First-principles data

PBEsol gives YCd<sub>2</sub>SbO<sub>6</sub> (R3) a C<sub>13</sub> of 108.0 GPa, a C<sub>33</sub> of 184.9 GPa, a C<sub>44</sub> of 70.37 GPa, a Hill-averaged Poisson ratio of 0.315, a longitudinal acoustic velocity (polycrystalline average) of 5.987 km/s and a speed of sound (shear waves, polycrystal) of 3.109 km/s.

HSE06+D3(BJ) predicts that TiZr<sub>2</sub>S<sub>3</sub>Se<sub>3</sub> (P3m1) has a C<sub>13</sub> of 12.44 GPa, a C<sub>33</sub> of 60.65 GPa, a C<sub>44</sub> of 19.67 GPa and a Hill-averaged Poisson ratio of 0.203.

PBEsol gives Sc<sub>2</sub>TeSeH<sub>2</sub> (P-6m2) a C<sub>13</sub> of 46.06 GPa, a C<sub>33</sub> of 189.7 GPa, a C<sub>44</sub> of 80.47 GPa, a Hill-averaged Poisson ratio of 0.187, a longitudinal acoustic velocity (polycrystalline average) of 5.801 km/s and a speed of sound (shear waves, polycrystal) of 3.600 km/s.

r²SCAN predicts that InGa<sub>2</sub>Al<sub>3</sub>P<sub>6</sub> (P3m1) has a C<sub>13</sub> of 39.48 GPa, a C<sub>33</sub> of 185.0 GPa, a C<sub>44</sub> of 39.47 GPa, a Hill-averaged Poisson ratio of 0.260, an estimated Vickers hardness (empirical correlation) of 7.352 GPa and a longitudinal acoustic velocity (polycrystalline average) of 6.644 km/s.

PBEsol gives CsRbAg<sub>2</sub>Te<sub>2</sub> (P-3m1) a C<sub>13</sub> of 11.02 GPa, a C<sub>33</sub> of 29.33 GPa, a C<sub>44</sub> of 11.87 GPa, a Hill-averaged Poisson ratio of 0.261, a longitudinal acoustic velocity (polycrystalline average) of 2.936 km/s and a speed of sound (shear waves, polycrystal) of 1.671 km/s.

r²SCAN predicts that ErNiGa5 (P4/mmm) (on the lattice of ScNiGa5) has a C<sub>13</sub> of 68.78 GPa, a C<sub>33</sub> of 227.7 GPa, a C<sub>44</sub> of 40.11 GPa, a maximum local spin moment of 2.645 μ_B, a Hill-averaged Poisson ratio of 0.281 and a longitudinal acoustic velocity (polycrystalline average) of 4.725 km/s.

PBEsol predicts that CdMg<sub>5</sub>S<sub>5</sub>Se (P3m1) has a C<sub>13</sub> of 39.38 GPa, a C<sub>33</sub> of 88.95 GPa, a C<sub>44</sub> of 14.96 GPa, a Hill-averaged Poisson ratio of 0.360, a longitudinal acoustic velocity (polycrystalline average) of 5.332 km/s and a speed of sound (shear waves, polycrystal) of 2.491 km/s.

PBEsol predicts that PtAuAg<sub>2</sub> (R-3m) has a C<sub>13</sub> of 117.2 GPa, a C<sub>33</sub> of 243.8 GPa, a C<sub>44</sub> of 29.42 GPa, a Hill-averaged Poisson ratio of 0.374, a longitudinal acoustic velocity (polycrystalline average) of 3.871 km/s and a speed of sound (shear waves, polycrystal) of 1.735 km/s.

PBEsol predicts that SrAu2Cd (R-3m) has a C<sub>13</sub> of 29.79 GPa, a C<sub>33</sub> of 54.97 GPa, a C<sub>44</sub> of 20.98 GPa, an unscreened plasma energy averaged over polarisation directions of 5.936 eV, an intraband plasma frequency ω<sub>p</sub> (E ∥ ab) of 6.749 eV and a direction-averaged resistivity scaling figure of merit (ρ<sub>0λ</sub>) of 13.77 10⁻¹⁶ Ω m².

HSE06 gives Ba<sub>2</sub>AuSi (R3m) a C<sub>13</sub> of 3.16 GPa, a C<sub>33</sub> of 24.69 GPa, a C<sub>44</sub> of 1.23 GPa and a Hill-averaged Poisson ratio of 0.299.

HSE06 gives SrAuSi (P-6m2) a C<sub>13</sub> of 43.01 GPa, a C<sub>33</sub> of 70.72 GPa, a C<sub>44</sub> of 30.21 GPa, a Hill-averaged Poisson ratio of 0.296, a longitudinal acoustic velocity (polycrystalline average) of 3.871 km/s and a speed of sound (shear waves, polycrystal) of 2.083 km/s.

HSE06 predicts that MgHfZn (I4mm) has a C<sub>13</sub> of 52.60 GPa, a C<sub>33</sub> of 100.7 GPa, a C<sub>44</sub> of 67.12 GPa, a Hill-averaged Poisson ratio of 0.245, a longitudinal acoustic velocity (polycrystalline average) of 4.127 km/s and a speed of sound (shear waves, polycrystal) of 2.399 km/s.

PBEsol+D3(BJ) gives InGaAlAs3 (P3m1) a C<sub>13</sub> of 39.98 GPa, a C<sub>33</sub> of 137.1 GPa, a C<sub>44</sub> of 30.96 GPa, a Hill-averaged Poisson ratio of 0.285, an estimated Vickers hardness (empirical correlation) of 5.345 GPa and a longitudinal acoustic velocity (polycrystalline average) of 4.833 km/s.

WC predicts that Ba<sub>2</sub>SeH<sub>2</sub> (I4/mmm) has a C<sub>13</sub> of 22.65 GPa, a C<sub>33</sub> of 62.41 GPa, a C<sub>44</sub> of 15.14 GPa, a Hill-averaged Poisson ratio of 0.289, a longitudinal acoustic velocity (polycrystalline average) of 3.536 km/s and a speed of sound (shear waves, polycrystal) of 1.926 km/s.

PBEsol predicts that barium hexafluoroiridate(IV) (R-3m) has a C<sub>13</sub> of 36.34 GPa, a C<sub>33</sub> of 107.9 GPa, a C<sub>44</sub> of 16.41 GPa, a maximum local spin moment of 0.550 μ_B, a Hill-averaged Poisson ratio of 0.345 and a longitudinal acoustic velocity (polycrystalline average) of 3.568 km/s.

PBEsol gives La<sub>2</sub>ZrN<sub>2</sub>Se<sub>2</sub> (I4/mmm) a C<sub>13</sub> of 43.15 GPa, a C<sub>33</sub> of 156.6 GPa, a C<sub>44</sub> of 41.69 GPa, a Hill-averaged Poisson ratio of 0.255, a longitudinal acoustic velocity (polycrystalline average) of 5.382 km/s and a speed of sound (shear waves, polycrystal) of 3.085 km/s.

PBEsol gives Na<sub>4</sub>ZnAs<sub>2</sub> (R-3m) a C<sub>13</sub> of 9.15 GPa, a C<sub>33</sub> of 56.35 GPa, a C<sub>44</sub> of 4.82 GPa, a Hill-averaged Poisson ratio of 0.297, a longitudinal acoustic velocity (polycrystalline average) of 3.674 km/s and a speed of sound (shear waves, polycrystal) of 1.974 km/s.

vdW-DF-cx gives KBrCl<sub>2</sub> (R-3m) a C<sub>13</sub> of 6.11 GPa, a C<sub>33</sub> of 35.32 GPa, a C<sub>44</sub> of 7.09 GPa, a Hill-averaged Poisson ratio of 0.321, a longitudinal acoustic velocity (polycrystalline average) of 2.802 km/s and a speed of sound (shear waves, polycrystal) of 1.440 km/s.

r²SCAN gives tetragonal CrPd₆Rh (P4/mmm) (remark: not the ground state; doubtful) a C<sub>13</sub> of 150.6 GPa, a C<sub>33</sub> of 235.4 GPa, a C<sub>44</sub> of 93.45 GPa, a maximum local spin moment of 3.542 μ_B, a Hill-averaged Poisson ratio of 0.332 and a longitudinal acoustic velocity (polycrystalline average) of 4.930 km/s.

PBEsol predicts that Mg2HgZn3S6 (P3m1) has a C<sub>13</sub> of 45.13 GPa, a C<sub>33</sub> of 121.0 GPa, a C<sub>44</sub> of 19.14 GPa, a Hill-averaged Poisson ratio of 0.344, a longitudinal acoustic velocity (polycrystalline average) of 4.850 km/s and a speed of sound (shear waves, polycrystal) of 2.366 km/s.

PBEsol predicts that Mg<sub>2</sub>LaBiO<sub>6</sub> (R3) has a C<sub>13</sub> of 59.40 GPa, a C<sub>33</sub> of 150.0 GPa, a C<sub>44</sub> of 58.02 GPa, a Hill-averaged Poisson ratio of 0.270, a longitudinal acoustic velocity (polycrystalline average) of 5.372 km/s and a speed of sound (shear waves, polycrystal) of 3.015 km/s.

PBEsol predicts that Zr4CoAg (P4/mmm) has a C<sub>13</sub> of 98.13 GPa, a C<sub>33</sub> of 156.1 GPa, a C<sub>44</sub> of 56.87 GPa, a maximum local spin moment of 0.606 μ_B, a Hill-averaged Poisson ratio of 0.331 and a longitudinal acoustic velocity (polycrystalline average) of 4.870 km/s.

PBEsol gives CaLa<sub>2</sub>IrO<sub>6</sub> (R-3) (on the lattice of CaLa2CoO6) a C<sub>13</sub> of 152.0 GPa, a C<sub>33</sub> of 223.1 GPa, a C<sub>44</sub> of 22.56 GPa, a maximum local spin moment of 0.490 μ_B, a Hill-averaged Poisson ratio of 0.443 and a longitudinal acoustic velocity (polycrystalline average) of 5.313 km/s.

r²SCAN gives Fe<sub>5</sub>BGe<sub>2</sub> (I4/mcm) (on the lattice of Fe5BSi2) a C<sub>13</sub> of 154.5 GPa, a C<sub>33</sub> of 393.5 GPa, a C<sub>44</sub> of 84.68 GPa, a maximum local spin moment of 2.300 μ_B, a Hill-averaged Poisson ratio of 0.321 and a longitudinal acoustic velocity (polycrystalline average) of 6.691 km/s.

r²SCAN gives CdAlAsTe (R3m) a C<sub>13</sub> of 33.15 GPa, a C<sub>33</sub> of 113.6 GPa, a C<sub>44</sub> of 21.76 GPa, a Hill-averaged Poisson ratio of 0.296, a longitudinal acoustic velocity (polycrystalline average) of 4.206 km/s and a speed of sound (shear waves, polycrystal) of 2.263 km/s.

PBEsol gives SrCaAsI (R3m) a C<sub>13</sub> of 18.52 GPa, a C<sub>33</sub> of 47.15 GPa, a C<sub>44</sub> of 18.20 GPa, a Hill-averaged Poisson ratio of 0.247, a longitudinal acoustic velocity (polycrystalline average) of 3.665 km/s and a speed of sound (shear waves, polycrystal) of 2.126 km/s.

PBEsol gives Fe<sub>2</sub>WCSn (P4/mmm) (on the lattice of Fe2CrCSn) a C<sub>13</sub> of 191.4 GPa, a C<sub>33</sub> of 912.5 GPa, a C<sub>44</sub> of 112.8 GPa, a maximum local spin moment of 1.286 μ_B, a Hill-averaged Poisson ratio of 0.305 and a longitudinal acoustic velocity (polycrystalline average) of 6.360 km/s.